rock-salt KBr (No. 225)
functional: PET-OMAD-S (machine-learned potential)
unit-cell volume (8 atoms): 280.9 Å³

BaZnBiH (No. 156)
functional: DFT-r2SCAN
unit-cell volume: 98.80 Å³
number of atoms in the cell: 4
volume per atom: 24.70 Å³

alpha-ThSi2-type LaSi$_{2}$
functional: DFT-PBEsol
unit-cell volume: 252.3 Å³
number of atoms in the cell: 12

TiPt$_{5}$Si (No. 8)
functional: DFT-r2SCAN
unit-cell volume: 213.8 Å³
number of formula units Z: 2

Hf$_{4}$AuGeN$_{2}$ (No. 187)
functional: MACE-MPA-0 (machine-learned potential)
unit-cell volume (Z = 1): 124.6 Å³

LaTiTaO$_{6}$ (No. 163)
functional: DFT-r2SCAN
unit-cell volume: 243.5 Å³
number of formula units Z: 2

Mg3PtSi3Ge2 (P-62m)
functional: DFT-r2SCAN
unit-cell volume: 153.8 Å³
number of formula units Z: 1
volume per atom: 17.09 Å³

2H-GaS
functional: DFT (LDA)
unit-cell volume: 165.7 Å³
number of formula units Z: 4

MgMoF6 (P-31c)
functional: DFT-PBEsol
unit-cell volume (16 atoms): 208.2 Å³

NaLiHgTe2 (P-4m2)
functional: PET-MAD-S 1.6 (machine-learned potential)
unit-cell volume (5 atoms): 153.1 Å³
volume per atom: 30.61 Å³

Pb$_{3}$SnS$_{4}$ (No. 166)
functional: DFT (LDA)
unit-cell volume (hexagonal axes, Z = 3): 598.7 Å³

Zr$_{4}$N$_{5}$ (No. 12)
functional: DFT-r2SCAN
unit-cell volume (18 atoms): 238.0 Å³
volume per atom: 13.22 Å³